Computed values

[r2SCAN meta-GGA] W2MoB [Cmcm]: interband contribution to ε2 at 3 eV = 21, interband contribution to ε2 at 5 eV = 15